Calculations on NbO6SnSr2 [P4/mmm, tetragonal] with PET-OMat-S (machine-learned potential) yield a unit cell volume (Z = 1) of 139.5 Å³ and a volume per atom of 13.95 Å³. With r²SCAN, we obtain for CdCr3O6 [R3, rhombohedral] a unit cell volume (hexagonal axes) of 308.1 Å³, a number of atoms in the cell of 30 and a volume per atom of 10.27 Å³. With Stillinger-Weber (force field), we obtain for Hg2Zn3Se4Te [Imm2] a volume of the unit cell of 516.8 Å³ and a number of atoms in the cell of 20. Calculations on LaPSeSr [R3m, rhombohedral] with PET-MAD-S 1.6 (machine-learned potential) yield a volume of the conventional unit cell (hexagonal axes) of 353.3 Å³, a number of formula units Z of 3 and a volume per atom of 29.44 Å³. With MS-PBEl, we obtain for CrNi4Pd [F-43m, cubic] (remark: not the ground state) a unit-cell volume (Z = 4) of 288.0 Å³. With rSCAN, we obtain for CdCsSb [P63/mmc, hexagonal] a cell volume V of 246.8 Å³, a number of formula units Z of 2 and a volume per atom of 41.14 Å³. Calculations on As2Y3 [R-3m, rhombohedral] with r2SCAN+rVV10 yield a cell volume (hexagonal axes, Z = 3) of 415.7 Å³ and a volume per atom of 27.71 Å³. Calculations on Sb4V5 [I4/m, tetragonal] with r²SCAN yield a unit cell volume (18 atoms) of 334.5 Å³. With r²SCAN, we obtain for O6SbTiY [P312, trigonal] a cell volume of 112.6 Å³ and a number of atoms in the cell of 9. Calculations on CsLiO6Ru2 [P-31m, trigonal] with r2SCAN+rVV10 yield a volume of the conventional unit cell (10 atoms) of 158.9 Å³. Calculations on Fe4Si2Tb [Pnnm, orthorhombic] with r²SCAN yield a unit cell volume of 199.6 Å³ and a number of atoms in the cell of 14. With r²SCAN, we obtain for HfIrSi2 [Pmn21, orthorhombic] a volume of the unit cell (Z = 2) of 120.8 Å³. Calculations on Mg6O8Ti [C2/m, monoclinic] with HSE yield a volume of the unit cell (Z = 6) of 887.4 Å³ and a volume per atom of 9.860 Å³. With HSE, we obtain for AsC2Mo6P [Amm2, orthorhombic] a unit cell volume of 258.7 Å³ and a number of formula units Z of 2. With GGA-PBEsol, we obtain for BaCsP [F-43m, cubic] a unit cell volume of 479.2 Å³, a number of formula units Z of 4 and a volume per atom of 39.94 Å³. Calculations on BaSiSr [F-43m, cubic] with PET-OMAD-S (machine-learned potential) yield a unit cell volume (Z = 4) of 458.9 Å³ and a volume per atom of 38.24 Å³. With GGA-PBEsol, we obtain for Ga2NbO8P [P-4, tetragonal] a unit cell volume (12 atoms) of 219.3 Å³. With r²SCAN, we obtain for Ti5Ga4 [P63/mcm] a unit cell volume (18 atoms) of 288.0 Å³ and a volume per atom of 16.00 Å³. Calculations on Br2Cl2CuRb2 [Cmce, orthorhombic] with GGA-PBEsol yield a unit-cell volume (Z = 4) of 822.4 Å³ and a volume per atom of 29.37 Å³. With optB88-vdW, we obtain for cadmium hexafluorozirconate [Fm-3m, cubic] a unit cell volume (32 atoms) of 622.9 Å³ and a volume per atom of 19.46 Å³. With r²SCAN, we obtain for Ba2C3CaY2 [C2/m, monoclinic] a unit cell volume (Z = 2) of 381.1 Å³ and a volume per atom of 23.82 Å³. Calculations on ZnCd3SeTe3 [R3m] with SevenNet-0 (machine-learned potential) yield a cell volume V (hexagonal axes) of 793.2 Å³ and a number of formula units Z of 3. Calculations on AlIn2Zr [I4/mmm, tetragonal] with PET-OMat-S (machine-learned potential) yield a cell volume of 168.1 Å³, a number of atoms in the cell of 8 and a volume per atom of 21.01 Å³. Calculations on Cu5NaO12V2 [Pn-3, cubic] with r²SCAN yield a volume of the unit cell of 378.8 Å³, a number of formula units Z of 2 and a volume per atom of 9.470 Å³. With PET-MAD-S 1.6 (machine-learned potential), we obtain for half-Heusler RhSbZr a conventional cell volume (12 atoms) of 249.4 Å³. With MACE-MPA-0 (machine-learned potential), we obtain for PtS [P42/mmc] a unit cell volume (Z = 2) of 76.34 Å³. Calculations on CsNaO2Zn [C2/c, monoclinic] with PBEsol+D3(BJ) yield a conventional cell volume (20 atoms) of 317.2 Å³ and a volume per atom of 15.86 Å³. Calculations on Fe2K4O5 [P21/c, monoclinic] with r²SCAN yield a unit cell volume (22 atoms) of 364.8 Å³ and a volume per atom of 16.58 Å³. Calculations on Ag2I4Mg [P-42m, tetragonal] with GGA-PBEsol yield a unit cell volume (Z = 1) of 249.8 Å³ and a volume per atom of 35.68 Å³. Calculations on PtSe4Y2 [P212121, orthorhombic] with r2SCAN+rVV10 yield a unit cell volume of 675.1 Å³ and a number of atoms in the cell of 28. Calculations on BaPd2Ga [R-3m] with r²SCAN yield a unit cell volume (hexagonal axes) of 283.9 Å³ and a number of formula units Z of 3. Calculations on O5SnW [Cm, monoclinic] with GGA-PBEsol yield a unit cell volume (Z = 6) of 535.1 Å³ and a volume per atom of 12.74 Å³.